Calculated properties

Task: estimate the DFT-PBEsol result for zinc-blende MgS.
Answer: unit cell volume 180.4 Å³ and number of atoms in the cell 8